First-principles data

HSE06 gives a (112̄0) slab of CoPdNi₂ (P6̄m2) (5.1 Å film) a calculated bandgap of 0.00 eV.